Compound, Case, Functional, ΔHf (EF = E_VBM + Eg/2) [eV]
baghdadite (Ca3ZrSi2O9), "V_O center, lattice site 4e (0.34, 0.61, 0.02), growth environment where the defect forms most readily", r2SCAN with HSE06 band edges, 0.23